First-principles data

Compound  Space group  Method  Remark  Result
trigonal Al1 B1 N2  P3m1  MACE-MPA-0 (machine-learned potential)  -  conventional cell volume 33.14 Å³; number of formula units Z 1
tetragonal Pb3 S6 Sn2 Zn1  P4mm  r2SCAN  -  conventional cell volume 299.4 Å³; number of atoms in the cell 12; volume per atom 24.95 Å³
orthorhombic B1 Eu2 Mg1 Si2  Fddd  PBE+U  -  conventional cell volume (96 atoms) 2117 Å³; volume per atom 22.05 Å³
monoclinic C10H11BrO2  P2_1  r2SCAN+rVV10  -  conventional cell volume 451.7 Å³; number of formula units Z 2; volume per atom 9.410 Å³
MgZn2O3  P-3m1  PET-MAD-S 1.6 (machine-learned potential)  -  conventional cell volume 57.51 Å³; number of atoms in the cell 6
Ni6Cu2N  Fm-3m  r2SCAN  -  conventional cell volume 369.0 Å³; number of atoms in the cell 36
hexagonal Mg1 O6 Sc2 Si1  P-6m2  rigid-ion Morse (force field)  -  conventional cell volume (10 atoms) 112.9 Å³
rhombohedral Lu1 Na1 S2  R-3m  BEEF-vdW  -  conventional cell volume (hexagonal axes, Z = 3) 265.8 Å³
hexagonal C2 In1 S1 Zr4  P-6m2  SevenNet-0 (machine-learned potential)  -  conventional cell volume 137.1 Å³; number of formula units Z 1
tetragonal Al3 N2 P1  I-4m2  N12  -  conventional cell volume (12 atoms) 152.0 Å³
tetragonal As1 Cr4 Li1 O8  I-4m2  PET-OMat-S (machine-learned potential)  doubtful  conventional cell volume 314.0 Å³; number of atoms in the cell 28
Na6CrS4  P63mc  PBEsol  -  conventional cell volume (Z = 2) 471.1 Å³; volume per atom 21.41 Å³
hexagonal WC  P-6m2  PBEsol  -  conventional cell volume (2 atoms) 20.57 Å³
monoclinic Ge3 Ir2 Ni2 Si1  Pm  PET-OMat-S (machine-learned potential)  -  conventional cell volume 117.6 Å³; number of atoms in the cell 8
wurtzite CdO  -  PBEsol  -  conventional cell volume (4 atoms) 65.17 Å³
tetragonal Al1 Ga1 N2  P4/nmm  SCAN  -  conventional cell volume 70.36 Å³; number of formula units Z 2; volume per atom 8.795 Å³
ZrGeO4  Cmmm  MACE-MPA-0 (machine-learned potential)  -  conventional cell volume 138.4 Å³; number of formula units Z 2
α-MoO3·H2O  -  r2SCAN+rVV10  -  conventional cell volume 151.8 Å³; number of formula units Z 2
La4MgBi2  I-42d  r2SCAN  -  conventional cell volume 976.4 Å³; number of atoms in the cell 28; volume per atom 34.87 Å³
tetragonal O20 P3 V5  P4/n  r2SCAN  -  conventional cell volume (Z = 2) 653.0 Å³; volume per atom 11.66 Å³
tetragonal Br1 Eu2 F2 I1  P4/nmm  r2SCAN+rVV10  -  conventional cell volume (12 atoms) 280.6 Å³
tetragonal Be1 O6 P2  P4_32_12  r2SCAN  -  conventional cell volume (Z = 4) 422.3 Å³
cubic Br2 Ti1  Fm-3m  PBEsol  -  conventional cell volume (Z = 4) 276.9 Å³
Pb4CdS3Se2  I4mm  vdW-DF3-opt1  -  conventional cell volume 519.1 Å³; number of atoms in the cell 20; volume per atom 25.96 Å³
orthorhombic O5 V1 W1  Pmc2_1  PBEsol  -  conventional cell volume 218.0 Å³; number of formula units Z 2
AlVO4  C2/m  PET-MAD-S 1.6 (machine-learned potential)  -  conventional cell volume 255.2 Å³; number of atoms in the cell 24
BaLa2MgS5  I4/mcm  PBEsol  -  conventional cell volume 862.7 Å³; number of formula units Z 4; volume per atom 23.96 Å³
cubic Al1 Rh1 Ta1 Zn1  F-43m  PBEsol  -  conventional cell volume (Z = 4) 236.5 Å³
orthorhombic Mo1 O4 Sc1  Pbcn  r2SCAN0  -  conventional cell volume 271.7 Å³; number of formula units Z 4
monoclinic Mg1 Sb4 Zn3  P2_1  r2SCAN  -  conventional cell volume 406.9 Å³; number of formula units Z 2
fluorite-type LaH2  Fm-3m  r2SCAN  -  conventional cell volume (Z = 4) 181.9 Å³
monoclinic Al1 Hf1 Na4 O12 P1 Si2  Cc  r2SCAN  -  conventional cell volume (Z = 4) 1012 Å³; volume per atom 12.05 Å³